DFT results

metallic rhodium (P63/mmc); r²SCAN; cell volume V (4 atoms) 54.94 Å³; volume per atom 13.74 Å³
monosilane (I-43m); rVV10 (remark: doubtful: two programs disagree under rVV10); cell volume V 123.3 Å³; number of formula units Z 2
Sc-Rh-Ga compound Sc3Rh2Ga9 (Immm); r²SCAN; cell volume V (28 atoms) 458.1 Å³
molybdenum cobalt phosphide (MoCoP) (Pnma); r²SCAN; cell volume V 143.4 Å³; number of formula units Z 4
tin vanadium oxide (Sn2VO4) (P42/mbc); PBE+U; cell volume V (28 atoms) 439.3 Å³
cubic CsPbCl3 (Pm-3m); GGA-PBE; cell volume V 187.5 Å³; number of formula units Z 1
CaRh2GeP (I4mm); r²SCAN; cell volume V (Z = 2) 167.5 Å³
caesium hexafluorotitanate (Fm-3m); r2SCAN+D3(BJ)-ATM+SOC; cell volume V (36 atoms) 722.6 Å³; volume per atom 20.07 Å³